{"compound": "minrecordite CaZn(CO3)2", "system": "Ca self-interstitial (Ca_i)", "method": "r2SCAN with HSE06 band edges", "remark": "further charges may be stable", "transition level above valence band (+1/0) [eV]": 4.14, "transition level below conduction band (+1/0) [eV]": 2.04}
{"compound": "Hf4Rh7Sn6", "space_group": "Im-3m", "method": "r²SCAN", "states at the Fermi level per eV per atom of its element (Hf 5d)": 0.60, "states at the Fermi level per eV per atom of its element (Rh 4d)": 0.50, "states at the Fermi level per eV per atom of its element (Sn 5s)": 0.055, "states at the Fermi level per eV per atom of its element (Sn 5p)": 0.10}
{"compound": "Mg3Se2S", "space_group": "Cc, monoclinic", "system": "Br dopant on a Se site (Br_Se), site 4a at 0.38 0.08 0.13, in the growth that favours it most", "method": "r2SCAN+rVV10 with HSE06 band edges", "formation energy with Fermi level at valence band top (charge +1) [eV]": -2.27, "formation energy with Fermi level at valence band top (charge 0) [eV]": 1.50, "formation energy with Fermi level at valence band top (charge -1) [eV]": 5.66}
{"compound": "BaAu2Sb2", "space_group": "P4/nmm, tetragonal", "system": "Sb-121 Mossbauer data", "method": "r2SCAN+rVV10", "mean isomer shift against InSb [mm/s]": -0.73}
{"compound": "sphene (calcium titanium silicate)", "space_group": "C2/c, monoclinic", "method": "PBE0", "theoretical band gap [eV]": 5.50}
{"compound": "SrGaAlS4", "space_group": "P4/nbm", "method": "r²SCAN", "lowest optical phonon at the zone centre (negative if imaginary) [cm⁻¹]": 58.71, "mean electronic relative permittivity": 4.522, "long-wavelength refractive index (mean over directions)": 2.127, "birefringence (extraordinary less ordinary index)": 0.174}
{"compound": "RuCoNi", "space_group": "Pmm2", "system": "(010) surface, 5.3 Å film", "method": "r²SCAN", "density of states within about 0.2 eV of the Fermi level [states/eV per atom]": 1.374, "spin polarisation near the Fermi level [%]": -22.81, "largest spin moment on one atom [μB]": 1.988}
{"compound": "UOS (uranium oxysulphide)", "space_group": "P4/nmm, tetragonal", "method": "r²SCAN", "density [g/cm³]": 9.52, "experiment": "density = 9.644 g/cm³ (tetragonal)"}